compound	symmetry	theory	cell volume (Z = 2) [Å³]
tetragonal SiIn	#119	GGA-PBE	86.58